First-principles data

Crystal; Symmetry; Method; Sliding energy barrier [meV/Å²]; Sliding energy barrier (higher value if there are two interlayer gaps) [meV/Å²]
Ba4O3; No. 166; r2SCAN+rVV10; 0.67; 0.67